DFT results

Crystal & Space group & Functional & Result \\
\hline
alpha-TiNBr & - & r²SCAN+D4 & rigidity modulus 32 GPa; Young's modulus 78 GPa \\
Pr2TiO5 & Pnma & r²SCAN & rigidity modulus 56.8 GPa; Young's modulus 149 GPa; ν 0.31; calculated density 5.60 g/cm³; inverse volume compressibility 133 GPa; universal anisotropy index (5G_V/G_R + K_V/K_R − 6) 0.30 \\
FeCo2 & P4/mmm & r²SCAN & rigidity modulus 115 GPa; Young's modulus 289 GPa; ν 0.26; calculated density 8.54 g/cm³; inverse volume compressibility 200 GPa; universal anisotropy index (5G_V/G_R + K_V/K_R − 6) 0.62 \\
La2FeN2 (lanthanum iron nitride) & No. 139 & r²SCAN & rigidity modulus 62.6 GPa; Young's modulus 159 GPa; ν 0.27; calculated density 6.82 g/cm³; inverse volume compressibility 113 GPa; universal anisotropy index (5G_V/G_R + K_V/K_R − 6) 0.15 \\
Cu4Mo5O17 (copper molybdenum oxide) & No. 2 & r²SCAN & rigidity modulus 33.2 GPa; Young's modulus 88.2 GPa; ν 0.33; calculated density 5.35 g/cm³; inverse volume compressibility 82.9 GPa; universal anisotropy index (5G_V/G_R + K_V/K_R − 6) 0.43 \\
AuTi4C2Sb & No. 187 & r²SCAN & rigidity modulus 71.6 GPa; Young's modulus 187 GPa; ν 0.30; calculated density 7.72 g/cm³; inverse volume compressibility 158 GPa; universal anisotropy index (5G_V/G_R + K_V/K_R − 6) 0.17 \\
MgRh2Si & P4/mmm & r²SCAN & rigidity modulus 62.0 GPa; Young's modulus 164 GPa; ν 0.32; calculated density 7.86 g/cm³; inverse volume compressibility 137 GPa; universal anisotropy index (5G_V/G_R + K_V/K_R − 6) 3.4 \\
Mn3RhTe8 (manganese rhodium telluride) & No. 166 & r²SCAN+rVV10 & rigidity modulus 12.1 GPa; Young's modulus 32.2 GPa; ν 0.33; calculated density 6.70 g/cm³; inverse volume compressibility 31.6 GPa; universal anisotropy index (5G_V/G_R + K_V/K_R − 6) 1.2 \\